## Ca2V3O8 [C2/m, no. 12]
r2SCAN+U+rVV10 results
conventional cell volume: 309.9 Å³
number of formula units Z: 2

## 1T-titanium(IV) sulfide
r2SCAN+D3(BJ) results
volume of the conventional unit cell: 57.03 Å³
number of atoms in the cell: 3
volume per atom: 19.01 Å³

## SnTiSe4 [P-3m1, no. 164]
PBE+D3(BJ) results
conventional cell volume (Z = 1): 139.3 Å³

## Na2CdSiS4 [I-42m, no. 121]
HSEsol results
cell volume: 324.0 Å³
number of atoms in the cell: 16

## LaNi2AsN [Cmcm, no. 63]
r2SCAN results
cell volume V: 291.4 Å³
number of formula units Z: 4

## rhombohedral vanadium(III) oxide
HSE06 results
unit cell volume (hexagonal axes): 301.8 Å³
number of formula units Z: 6

## HfFeP [Pnma, no. 62]
r2SCAN results
unit cell volume (12 atoms): 161.0 Å³
volume per atom: 13.41 Å³

## ThBi4Te [P4/nmm, no. 129]
vdW-DF-cx results
unit cell volume: 390.0 Å³
number of atoms in the cell: 12